First-principles data

[SevenNet-l3i5 (machine-learned potential)] hexagonal LiLa2C3O9F (space group P-6m2): unit cell volume = 194.0 Å³, number of formula units Z = 1
[MACE-MPA-0 (machine-learned potential)] monoclinic CrZn6Ga6 (space group C2/m): unit cell volume = 427.5 Å³, number of formula units Z = 2
[r2SCAN meta-GGA] thortveitite-type Y2Si2O7: unit cell volume = 286.7 Å³, number of atoms in the cell = 22, volume per atom = 13.03 Å³
[r2SCAN meta-GGA] triclinic La5Co3 (space group P-1): unit cell volume (16 atoms) = 425.4 Å³
[MACE-MPA-0 (machine-learned potential)] cubic perovskite CaSnO3 (space group Pm-3m): unit cell volume = 67.30 Å³, number of atoms in the cell = 5, volume per atom = 13.46 Å³
[DFT (PBEsol)] fcc YH2 (remark: doubtful): unit cell volume = 136.8 Å³, number of atoms in the cell = 12, volume per atom = 11.40 Å³
[HSE06 hybrid DFT] C15 HfNi2 (space group Fd-3m): unit cell volume (24 atoms) = 325.6 Å³
[PET-OMat-S (machine-learned potential)] Cu6InBi (space group Pmm2): unit cell volume = 122.4 Å³, number of atoms in the cell = 8, volume per atom = 15.30 Å³